Computed values

Q: What does DFT (r2SCAN) give for trigonal Ti2BC in No. 164?
A: The unit cell volume (Z = 2) is 85.60 Å³ and the volume per atom is 10.70 Å³.

Q: What does DFT (r2SCAN) give for Ti2ZnPb in P4/mmm?
A: The unit cell volume (4 atoms) is 70.88 Å³.

Task: estimate the hybrid DFT (HSE06) result for low-temperature V3O5.
Answer: unit cell volume (Z = 4) 327.0 Å³

Q: What does DFT (r2SCAN) give for orthorhombic Y3FeO6 in No. 36?
A: The unit cell volume is 531.6 Å³, the number of atoms in the cell is 40 and the volume per atom is 13.29 Å³.

Task: estimate the r2SCAN+rVV10 result for trigonal Sr2O(OH)2 in No. 164.
Answer: unit cell volume (Z = 1) 99.61 Å³

Task: estimate the DFT-PBEsol result for rhombohedral FeCoRuGe in No. 160.
Answer: unit cell volume (hexagonal axes) 146.3 Å³ and number of formula units Z 3

Task: estimate the DFT (r2SCAN) result for Hf7Si in Pnma.
Answer: unit cell volume (32 atoms) 685.1 Å³

Task: estimate the DFT (r2SCAN) result for tetragonal Al7C in No. 123.
Answer: unit cell volume (Z = 1) 132.7 Å³

Q: What does MACE-MPA-0 (machine-learned potential) give for monoclinic SrBiO2Cl in No. 11?
A: The unit cell volume (10 atoms) is 224.9 Å³ and the volume per atom is 22.49 Å³.

Task: estimate the MACE-MPA-0+D3(BJ) (machine-learned potential) result for monoclinic Hf4ZrSe10 in No. 12.
Answer: unit cell volume 720.6 Å³, number of formula units Z 2 and volume per atom 24.02 Å³

Q: What does r2SCAN+rVV10 give for tetragonal Cu6MgGe in No. 123?
A: The unit cell volume is 99.73 Å³ and the number of formula units Z is 1.

Q: What does r2SCAN+rVV10 give for tetragonal Hf2Pt2InSb in No. 122?
A: The unit cell volume is 506.6 Å³ and the number of formula units Z is 4.

Task: estimate the MACE-MPA-0 (machine-learned potential) result for fluorite TiO2 in Fm-3m.
Answer: unit cell volume (Z = 4) 112.8 Å³ and volume per atom 9.397 Å³

Task: estimate the r2SCAN+D3(BJ) result for monoclinic ZrS3 in No. 11.
Answer: unit cell volume (8 atoms) 166.5 Å³

Q: What does DFT-PBEsol give for Pb2SbNbO6 in Amm2?
A: The unit cell volume (20 atoms) is 312.0 Å³.

Task: estimate the DFT-PBEsol result for tetragonal AgAlS2 in No. 115.
Answer: unit cell volume 82.65 Å³, number of atoms in the cell 4 and volume per atom 20.66 Å³

Q: What does r2SCAN+rVV10 give for trigonal Mn2GeI6 in No. 162?
A: The unit cell volume (Z = 1) is 309.0 Å³.

Task: estimate the optB88-vdW result for CoN in F-43m.
Answer: unit cell volume (8 atoms) 76.80 Å³ and volume per atom 9.600 Å³

Task: estimate the MACE-MPA-0 (machine-learned potential) result for orthorhombic Au3SnBiSb in No. 63.
Answer: unit cell volume 597.2 Å³, number of formula units Z 4 and volume per atom 24.88 Å³

Task: estimate the DFT-PBE result for CdSnO3 in Cm.
Answer: unit cell volume (20 atoms) 297.8 Å³

Task: estimate the DFT-PBEsol result for La3ScN in Pm-3m.
Answer: unit cell volume 131.7 Å³ and number of atoms in the cell 5

Task: estimate the PET-OMat-S (machine-learned potential) result for tetragonal HfZrCuZn in No. 99.
Answer: unit cell volume (4 atoms) 71.04 Å³

Task: estimate the SevenNet-l3i5 (machine-learned potential) result for In3P2As in P3m1.
Answer: unit cell volume 164.7 Å³ and number of formula units Z 1

Q: What does r2SCAN+rVV10 give for trigonal RuVN in No. 156?
A: The unit cell volume is 94.59 Å³, the number of formula units Z is 3 and the volume per atom is 10.51 Å³.